Calculated properties

InGa2Sb3 (P3m1) was studied in MACE-MPA-0+D3(BJ) (machine-learned potential), where its volume of the unit cell (Z = 2) equals 367.5 Å³.
In3GaP4 (R3m) was studied in GFN1-xTB (tight binding), where its volume of the unit cell (hexagonal axes) equals 607.7 Å³, its number of formula units Z equals 3 and its volume per atom equals 25.32 Å³.
PtWO4 (Cmmm) was studied in B3LYP, where its volume of the unit cell (12 atoms) equals 298.9 Å³.
Sr3Pd2Cu (Pnma) was studied in DFT-r2SCAN, where its volume of the unit cell equals 667.0 Å³ and its number of atoms in the cell equals 24.
Within PET-OMAD-S (machine-learned potential), ZrSnHf2Si2O12 (C2) is found to have a volume of the unit cell (36 atoms) of 727.2 Å³ and a volume per atom of 20.20 Å³.
Zn2SnSiO6 (R3) was studied in DFT-PBEsol, where its volume of the unit cell (hexagonal axes) equals 295.5 Å³, its number of formula units Z equals 3 and its volume per atom equals 9.849 Å³.
YLu2F3Br6 (C2/m) was studied in HSE06+D3(BJ), where its volume of the unit cell (Z = 2) equals 647.3 Å³ and its volume per atom equals 26.97 Å³.
Within PET-OMat-S (machine-learned potential), NaLiI6O16 (P-4) is found to have a volume of the unit cell of 391.5 Å³ and a number of atoms in the cell of 24.
Within DFT-PBEsol, rock-salt ScN is found to have a volume of the unit cell of 89.47 Å³, a number of formula units Z of 4 and a volume per atom of 11.18 Å³.
InGa2Al2Sb5 (Cm) was studied in PET-OMat-S (machine-learned potential), where its volume of the unit cell equals 626.5 Å³ and its number of atoms in the cell equals 20.
Co3Pd2Ge2Si3 (Cmmm) was studied in SevenNet-l3i5 (machine-learned potential), where its volume of the unit cell (Z = 2) equals 278.7 Å³.
Within DFT-r2SCAN, Ni6Zn5Al (C2/m) is found to have a volume of the unit cell of 278.2 Å³ and a number of formula units Z of 2.
Within PET-OMAD-S (machine-learned potential), SnGe7 (P3m1) is found to have a volume of the unit cell of 193.8 Å³, a number of formula units Z of 1 and a volume per atom of 24.22 Å³.
Within r²SCAN+rVV10, MgHgS2 (P2_1/m) is found to have a volume of the unit cell (8 atoms) of 199.8 Å³.
MgAg7Zn5 (Imm2) was studied in DFT-r2SCAN, where its volume of the unit cell (Z = 2) equals 430.8 Å³.
AgInSeTe (R3m) was studied in DFT-PBEsol, where its volume of the unit cell (hexagonal axes, Z = 3) equals 363.2 Å³.
Within DFT-PBEsol, MgHg3S2Se2 (R3m) is found to have a volume of the unit cell (hexagonal axes) of 635.5 Å³, a number of atoms in the cell of 24 and a volume per atom of 26.48 Å³.
Within MACE-MPA-0 (machine-learned potential), Zr3RuZn2 (P-3m1) is found to have a volume of the unit cell of 109.1 Å³ and a number of atoms in the cell of 6.
Within DFT-r2SCAN, NpO2 (Fm-3m) is found to have a volume of the unit cell (Z = 4) of 160.0 Å³.
Hg2SO4 (P2/c) was studied in BEEF-vdW, where its volume of the unit cell equals 266.8 Å³ and its number of atoms in the cell equals 14.
Within DFT-r2SCAN, Si4O5(PO4)2 (P-1) is found to have a volume of the unit cell (Z = 1) of 259.9 Å³ and a volume per atom of 13.68 Å³.
Ge4S3Se (P4/mmm) was studied in MACE-MPA-0 (machine-learned potential), where its volume of the unit cell (8 atoms) equals 167.4 Å³.
ZrPd2Ga (Fm-3m) was studied in DFT-PBEsol, where its volume of the unit cell equals 258.6 Å³ and its number of formula units Z equals 4.
MoBr3 (P-62m) was studied in r²SCAN+rVV10, where its volume of the unit cell (8 atoms) equals 229.4 Å³.